{"compound": "Co2MnAl", "space_group": "Fm-3m", "system": "(100) surface", "method": "DFT-r2SCAN", "surface energy [J/m2]": 2.3}
{"compound": "AgZn₃", "space_group": "Pmmn", "method": "DFT-r2SCAN", "mean Bader charge (Ag) [e]": -0.37, "mean Bader charge (Zn) [e]": 0.12}